At the hybrid DFT (HSE06) level, PbZn4S2Te3 (Cm, no. 8) shows an average of the 4 shortest interatomic distances from the Pb site of 2.968 angstrom.